Simulation summary

Q: What does r²SCAN shifted to the HSE06 gap give for Ca4CmO(BO3)3 [Cm]?
A: The optical absorption edge at 1 μm⁻¹ (direct transitions only) is 5.85 eV, the calculated excess of the optical onset over the energy gap is 0.24 eV, the optical absorption edge at 10 μm⁻¹ (direct transitions only) is 6.21 eV, the direct absorption coefficient at 589 nm is 0.00 per μm and the ideal PCE at 0.5 μm absorber thickness (direct transitions only) is 0.0 %.

Task: estimate the hybrid DFT (HSE06) result for LiCuSiS3 [C2221].
Answer: volume per atom 19 Å³ per atom

Q: What does DFT (r2SCAN) give for Sr₃CaHg [Cm] (remark: the magnetic order is undecided)?
A: The magnetization M is 0.1 μB/atom.

Q: What does r²SCAN+rVV10 give for R3m InSe(0001) with a P4̄m2 AlInAs₂(100) [zincblende (110)] overlayer?
A: The W_sep is 0.21 J m-2, the shortest interatomic distance across the interface is 3.42 angstrom and the potential step due to the interface dipole is 0.00 eV.

Task: estimate the DFT (r2SCAN) result for Ba₂RuH₆ [Fm3̄m].
Answer: stiffness coefficient c11 84.6 GPa, stiffness coefficient c12 24.5 GPa and stiffness coefficient c44 18.6 GPa

Q: What does DFT (r2SCAN) give for Cu₂InGaO₄ [P3̄m1]?
A: The strongest infrared line wavenumber is 399 cm^-1, the maximum IR mode intensity is 1432 km/mol, the total intensity of the IR-active modes is 3849 km/mol and the maximum polar-mode LO frequency ωLO is 734 cm^-1.

Q: What does DFT (PBEsol) give for Ca(Ta)⁰ (site 2 of 2) in Ca₃TaO₆ [R3̄] (40-atom cell, μi = μi(pure element))?
A: The formation enthalpy is 9.7 eV.

Task: estimate the r²SCAN+rVV10 result for PbTi₂O₆ [C2/m].
Answer: magnetization M 0.0 μB/atom

Task: estimate the the bands' velocities (r²SCAN, with PBEsol's spin-orbit correction) result for MgHf₃O [Cmcm].
Answer: unscreened free-carrier plasma energy (r2SCAN meta-GGA, any SOC correction included) 3.10 eV

Q: What does r²SCAN+rVV10 give for Rb₂OsCl₅F [I4mm]?
A: The Néel transition temperature is 28 K, the mean-field critical temperature is 36 K, the ΘCW is -39 K, the bandwidth of spin-wave excitations is 9.7 meV, the largest spin-wave velocity is 6.8 km/s and the lowest magnon velocity is 5.0 km/s.

Task: estimate the r²SCAN+U+rVV10 and HSE06 result for W₂OF₈ [P1] (remark: signs depend on the cell's orientation).
Answer: piezoelectric strain constant d21 1.5 pC/N, piezoelectric strain constant d22 -1.6 pC/N, piezoelectric strain constant d23 0.6 pC/N, piezoelectric strain constant d24 -1.7 pC/N, piezoelectric strain constant d25 -1.0 pC/N and piezoelectric strain constant d26 -1.8 pC/N

Task: estimate the r²SCAN+rVV10 result for BaCd₂SbP [P3m1].
Answer: absorption cross section per particle volume (C_abs/V) for a small sphere immersed in water, 400 to 700 nm 7.1 μm²/μm³ and absorption cross section per particle volume (C_abs/V) for a small sphere immersed in water, 700 to 1350 nm 0.92 μm²/μm³